formula, symmetry, functional, Raman efficiency of the most intense line between 1800 and 2800 cm⁻¹ [10⁻⁹ per cm and steradian]
TlBH4, P42/nmc, r2SCAN, 623.6